MgScAlS4 in Imma, orthorhombic by PBEsol (remark: doubtful) -> static k value 13.8
Y8Ge3Se4S in R-3m, rhombohedral by r2SCAN -> average net Bader charge per Y atom 1.76 e, average net Bader charge per Ge atom -2.13 e, average net Bader charge per Se atom -1.52 e, average net Bader charge per S atom -1.60 e
V2AlB2 in Cmmm, orthorhombic by r2SCAN -> D(E) averaged from about 0.2 eV below to about 0.2 eV above EF 0.376 states/eV per atom, spin polarization P close to the Fermi level 12.21 %, largest local spin magnetic moment μ_spin 0.908 Bohr magnetons
FePtCo2Pd8 in Pm, monoclinic by MACE-MPA-0 (machine-learned potential) -> enthalpy of formation -0.02 eV/atom
YNi2Sb in P63/mmc by PBEsol -> theoretical bandgap energy 0.00 eV
AgZn2GaO4 in I-42m, tetragonal by r2SCAN with spin–orbit coupling -> r2SCAN+SOC band gap 0.43 eV
HfCr3Pt12 in P4/mmm, tetragonal by r2SCAN -> 5d-projected electron count per Hf site in the occupied bands 2.9, Hf 5d-band center vs. EF (occupied states) -3.95 eV, 3d-projected electron count per Cr site in the occupied bands 4.9, Cr 3d-band center vs. EF (occupied states) -2.04 eV, 5d-projected electron count per Pt site in the occupied bands 8.9, Pt 5d-band center vs. EF (occupied states) -3.64 eV
paramelaconite (Cu4O3), P atom occupying an O lattice site (PO) (site 1 of 2), sublattice concentration 1/12 by r2SCAN -> substitution energy 3.39 eV
Ba2LuSbO6 in R-3m, rhombohedral, same cell size and shape as Ba2LuBiO6 by r2SCAN -> static k value 26.8
WRuRhPt in Pmmm, orthorhombic by r2SCAN -> unscreened Drude plasma frequency ħω_p 5.36 eV, lowest principal unscreened plasma frequency 5.17 eV, LSPR quality factor −ε′/ε″ (λ = 633 nm) 0.01, solar absorptivity of the opaque material 32 %, VLT (10 nm film) 8 %, spectral width of the indefinite-permittivity range 0.00 eV
Ru5Al2 in R-3m, rhombohedral, same cell size and shape as Fe5Al2 by HSE06 -> theoretical bandgap energy 0.00 eV
MgBeO2 in Pna21, orthorhombic, Al atom occupying a Mg lattice site (AlMg), at the defect's most favorable μ limit by r2SCAN with HSE06 band edges -> E_form at the VBM (q = +1) -4.55 eV, E_form at the VBM (q = 0) 1.88 eV, E_form at the VBM (q = -1) 9.14 eV
GaSb/In0.5625Al0.4375As0.75Sb0.25 on GaSb(001) by HSE06 with spin–orbit coupling -> conduction-band edge of the second layer above that of the first layer -0.323 eV, valence-band edge of the first layer above that of the second layer 0.549 eV, theoretical band gap Eg of the first layer 0.589 eV, theoretical band gap Eg of the second layer 0.816 eV
Ce2CoNi2 in C2/m, monoclinic by r2SCAN -> Ce 5d PDOS at EF (states/eV/Ce atom) 0.39, Ce 4f PDOS at EF (states/eV/Ce atom) 0.89, Co 3d PDOS at EF (states/eV/Co atom) 0.35, Ni 3d PDOS at EF (states/eV/Ni atom) 0.38
Pd2SnGe in P21/c, monoclinic by r2SCAN -> V/N 17.8 Å3/atom
Nd4O4S3 in Amm2, orthorhombic by r2SCAN+rVV10 -> conduction-band density of states effective mass 0.84 m0, valence-band DOS effective mass 1.65 m0, smallest vertical gap to the next band up among states near the conduction band edge 0.88 eV, lightest principal electron mass 0.18 m0, largest principal value of the conduction-band effective mass tensor 2.98 m0, splitting between the spin-up and spin-down conduction band minima 0.00 eV